r2SCAN shifted to the HSE06 gap+SOC gives AtCsO8P2 (C2/m, no. 12) a refractive index at long wavelengths of 1.88, an electronic permittivity of 3.53, a refractive index at 589 nm of 1.99, a birefringence at long wavelengths of 0.104, a birefringence at 589 nm of 0.151 and a Abbe number of 8.3. r2SCAN shifted to the HSE06 gap predicts that Ag7S2BrCl2 (Imm2) has a refractive index at long wavelengths of 2.30, an electronic permittivity of 5.28, a refractive index at 589 nm of 2.46, a birefringence at long wavelengths of 0.084, a birefringence at 589 nm of 0.086 and an onset of direct absorption at 1 per μm of 2.47 eV. r2SCAN+rVV10 shifted to the HSE06 gap gives RuSiON5H12F7 (Pc) a refractive index at long wavelengths of 1.65, an electronic permittivity of 2.72, a refractive index at 589 nm of 1.68, a birefringence at long wavelengths of 0.335, a birefringence at 589 nm of 0.382 and a Abbe number of 29. r2SCAN+rVV10 shifted to the HSE06 gap gives C10H16N4O7Zn (P-1, no. 2) a refractive index at long wavelengths of 1.67, an electronic permittivity of 2.80, a refractive index at 589 nm of 1.70, a birefringence at long wavelengths of 0.270, a birefringence at 589 nm of 0.299 and a Abbe number of 29. r2SCAN+rVV10 shifted to the HSE06 gap gives BiGdI2O2 (P4mm, no. 99) a refractive index at long wavelengths of 2.42, an electronic permittivity of 5.86, a refractive index at 589 nm of 2.56, a birefringence at long wavelengths of 0.164, a birefringence at 589 nm of 0.202 and a Abbe number of 13. r2SCAN+rVV10 shifted to the HSE06 gap gives C18H13Br3N2O (P-1, no. 2) a refractive index at long wavelengths of 1.86, an electronic permittivity of 3.47, a refractive index at 589 nm of 1.93, a birefringence at long wavelengths of 0.409, a birefringence at 589 nm of 0.496 and a Abbe number of 15. r2SCAN+rVV10 shifted to the HSE06 gap predicts that C8H15ClFNO4 (P-1) has a refractive index at long wavelengths of 1.57, an electronic permittivity of 2.46, a refractive index at 589 nm of 1.58, a birefringence at long wavelengths of 0.075, a birefringence at 589 nm of 0.079 and a Abbe number of 61. r2SCAN shifted to the HSE06 gap gives H9KRbRe (Pnma, no. 62) a refractive index at long wavelengths of 1.69, an electronic permittivity of 2.87, a refractive index at 589 nm of 1.72, a birefringence at long wavelengths of 0.007, a birefringence at 589 nm of 0.007 and a Abbe number of 39. r2SCAN+U+rVV10 shifted to the HSE06 gap predicts that Cl6MnPa (P-31m, no. 162) has a refractive index at long wavelengths of 1.78, an electronic permittivity of 3.17, a refractive index at 589 nm of 1.83, a birefringence at long wavelengths of 0.142, a birefringence at 589 nm of 0.201 and an onset of direct absorption at 1 per μm of 2.68 eV. r2SCAN+U shifted to the HSE06 gap gives CFeO3 (C2/c, no. 15) a refractive index at long wavelengths of 1.80, an electronic permittivity of 3.24, a refractive index at 589 nm of 1.83, a birefringence at long wavelengths of 0.224, a birefringence at 589 nm of 0.240 and a Abbe number of 41. In experiments on CFeO3 (calcite type, R-3c), the refractive index is 1.789 (geometric mean of ordinary (twice) and extraordinary indices). In experiments on CFeO3 (siderite, R-3c), the size of the birefringence is 0.24 (at 589 nm). r2SCAN shifted to the HSE06 gap predicts that BrH2IO2Sr2 (Cm, no. 8) has a refractive index at long wavelengths of 1.74, an electronic permittivity of 3.04, a refractive index at 589 nm of 1.78, a birefringence at long wavelengths of 0.017, a birefringence at 589 nm of 0.018 and a Abbe number of 34. r2SCAN shifted to the HSE06 gap gives Zn2AsCl (I-42d) a refractive index at long wavelengths of 2.42, an electronic permittivity of 5.87, a refractive index at 589 nm of 2.64, a birefringence at long wavelengths of 0.115, a birefringence at 589 nm of 0.159 and an onset of direct absorption at 1 per μm of 2.42 eV.